Formula	Case	Functional	Occupied surface-state level above the bulk VBM [eV]	Scalar surface stress ½ Tr f (positive if tensile) [N/m]
huebnerite manganese tungstate	(110) facet, terminated by O over O	r2SCAN+U	0.16	1.9